First-principles data

orthorhombic CsZn2 (space group Imma, No. 74)
functional: DFT (r2SCAN)
unit cell volume: 456.8 Å³
number of formula units Z: 4

orthorhombic TiIrSi2 (space group Pmc2_1, No. 26)
functional: DFT-LDA
unit cell volume: 109.3 Å³
number of atoms in the cell: 8

orthorhombic RbTlInNbTe4 (space group I222, No. 23)
functional: PET-OMat-S (machine-learned potential)
volume of the conventional unit cell (Z = 2): 629.7 Å³
volume per atom: 39.35 Å³

Sr2Au2BiSb (space group P-4m2)
functional: DFT (PBEsol)
unit cell volume (Z = 1): 170.9 Å³

wurtzite CdTe (space group P63mc)
functional: Stillinger-Weber (force field)
unit-cell volume (Z = 2): 136.0 Å³

monoclinic YScSi2O7 (space group C2, No. 5)
functional: DFT (PBE)
unit-cell volume (Z = 2): 274.5 Å³

tetragonal TiV4 (space group P4_2/mnm, No. 136)
functional: DFT (r2SCAN)
unit cell volume: 427.8 Å³
number of formula units Z: 6

Sn2GeSi3N8 (space group Pm)
functional: PET-OMat-S (machine-learned potential)
volume of the conventional unit cell: 179.4 Å³
number of formula units Z: 1
volume per atom: 12.81 Å³

orthorhombic BeSiAs2 (space group Pna2_1, No. 33)
functional: hybrid DFT (HSE06)
cell volume: 301.7 Å³
number of formula units Z: 4

trigonal SiC (silicon carbide) (space group P3m1, No. 156)
functional: non-SCC DFTB (tight binding)
cell volume (10 atoms): 105.4 Å³

monoclinic HfSe3 (hafnium triselenide) (space group P2_1/m, No. 11)
functional: r2SCAN+D3(BJ)
conventional cell volume: 188.5 Å³
number of formula units Z: 2
volume per atom: 23.56 Å³

rhombohedral Cu3VSeS3 (space group R3m, No. 160)
functional: DFT (PBEsol)
volume of the conventional unit cell (hexagonal axes, Z = 3): 463.9 Å³

monoclinic NbW4 (space group C2/m, No. 12)
functional: PET-OMat-S (machine-learned potential)
volume of the unit cell: 165.2 Å³
number of atoms in the cell: 10

monoclinic AcLaTl2Te3Se (space group Pm, No. 6)
functional: DFT (PBEsol)
volume of the unit cell: 288.4 Å³
number of formula units Z: 1

cubic vacancy-ordered double perovskite rubidium hexaiodostannate
functional: SevenNet-l3i5 (machine-learned potential)
volume of the conventional unit cell: 1679 Å³
number of formula units Z: 4

orthorhombic In2AlAs2Sb (space group Imm2, No. 44)
functional: r2SCAN+rVV10
unit cell volume (Z = 2): 340.5 Å³

hexagonal MnAlCm3S7 (space group P6_3, No. 173)
functional: DFT (r2SCAN)
unit cell volume (24 atoms): 518.4 Å³

tetragonal BaSrZrTiO6 (space group P4_2/m, No. 84)
functional: DFT (PBEsol)
conventional cell volume (20 atoms): 264.5 Å³

orthorhombic InAl3As4 (space group Fmmm, No. 69)
functional: DFT (PBEsol)
cell volume V: 619.9 Å³
number of formula units Z: 4

OsFeNi4 (space group Pmmm)
functional: DFT (PBEsol)
conventional cell volume (6 atoms): 66.96 Å³

cubic HfCr3N4 (space group Pm-3m, No. 221)
functional: SevenNet-l3i5 (machine-learned potential)
remark: not the ground state
volume of the conventional unit cell: 78.38 Å³
number of formula units Z: 1

Ni2Co5Pt3 (space group P3m1)
functional: PET-OMat-S (machine-learned potential)
conventional cell volume: 126.4 Å³
number of atoms in the cell: 10

tetragonal Zr2MoPd (space group P4/mmm, No. 123)
functional: DFT (r2SCAN)
unit cell volume: 73.60 Å³
number of formula units Z: 1

Ti3NiPt3Bi4 (space group Cm)
functional: DFT (r2SCAN)
conventional cell volume: 485.6 Å³
number of formula units Z: 2